Task: estimate the r²SCAN result for Sc2AuAl3 [Pmm2].
Answer: energy above hull 43 meV/atom, cohesive energy 4.34 eV/atom, states at Fermi level 0.56 per eV per atom, unenhanced Sommerfeld coefficient 7.92 mJ/(mol K²), density 5.53 g/cm³ and formation energy with spin-orbit coupling -0.647 eV/atom

Q: What does r²SCAN give for Y4RhCu2Zn [#166]?
A: The energy above hull is 13 meV/atom, the cohesive energy is 4.33 eV/atom, the states at Fermi level is 0.61 per eV per atom, the unenhanced Sommerfeld coefficient is 11.44 mJ/(mol K²) and the density is 6.43 g/cm³.

Task: estimate the r²SCAN result for Sc8CTe3Se3 [#166].
Answer: energy above hull 80 meV/atom, cohesive energy 4.95 eV/atom, states at Fermi level 0.53 per eV per atom, unenhanced Sommerfeld coefficient 18.9 mJ/(mol K²), density 4.71 g/cm³ and formation energy with spin-orbit coupling -1.334 eV/atom

Q: What does r²SCAN give for Sc3Ag4Si4 [Immm]?
A: The energy above hull is 157 meV/atom, the cohesive energy is 4.16 eV/atom, the states at Fermi level is 0.40 per eV per atom, the unenhanced Sommerfeld coefficient is 10.2 mJ/(mol K²) and the density is 5.68 g/cm³.

Task: estimate the r²SCAN result for BaAgAl3 [#107].
Answer: energy above hull 25 meV/atom, cohesive energy 3.41 eV/atom, states at Fermi level 0.43 per eV per atom, unenhanced Sommerfeld coefficient 5.05 mJ/(mol K²) and density 4.61 g/cm³

Q: What does r²SCAN give for Pd6Cu5Si [#65]?
A: The energy above hull is 0.0 meV/atom, the cohesive energy is 4.35 eV/atom, the states at Fermi level is 0.19 per eV per atom, the unenhanced Sommerfeld coefficient is 5.3 mJ/(mol K²) and the density is 10.34 g/cm³.

Task: estimate the r²SCAN result for Ti5Rh3 [#123].
Answer: energy above hull 11 meV/atom, cohesive energy 5.66 eV/atom, states at Fermi level 0.68 per eV per atom, unenhanced Sommerfeld coefficient 12.80 mJ/(mol K²) and density 7.52 g/cm³

Q: What does r²SCAN give for Zr3Rh2IrAl3 [#189]?
A: The energy above hull is 28 meV/atom, the cohesive energy is 6.03 eV/atom, the states at Fermi level is 0.61 per eV per atom, the unenhanced Sommerfeld coefficient is 12.87 mJ/(mol K²), the density is 8.05 g/cm³ and the formation energy with spin-orbit coupling is -0.933 eV/atom.

Q: What does r²SCAN give for Sc6SnP2S3 [C2/m]?
A: The energy above hull is 69 meV/atom, the cohesive energy is 5.31 eV/atom, the states at Fermi level is 0.34 per eV per atom, the unenhanced Sommerfeld coefficient is 9.6 mJ/(mol K²), the density is 3.90 g/cm³ and the formation energy with spin-orbit coupling is -1.720 eV/atom.

Task: estimate the r²SCAN result for Ba8PtAg2Au [#10].
Answer: energy above hull 32 meV/atom, cohesive energy 2.99 eV/atom, states at Fermi level 0.83 per eV per atom, unenhanced Sommerfeld coefficient 23.5 mJ/(mol K²), density 4.81 g/cm³ and formation energy with spin-orbit coupling -0.383 eV/atom

Task: estimate the r²SCAN result for CaY4 [#87].
Answer: energy above hull 119 meV/atom, cohesive energy 3.59 eV/atom, states at Fermi level 0.88 per eV per atom, unenhanced Sommerfeld coefficient 10.35 mJ/(mol K²) and density 3.75 g/cm³

Task: estimate the r²SCAN result for Nb5Mo4Rh [#123].
Answer: energy above hull 28 meV/atom, cohesive energy 6.20 eV/atom, states at Fermi level 0.58 per eV per atom, unenhanced Sommerfeld coefficient 13.6 mJ/(mol K²) and density 9.53 g/cm³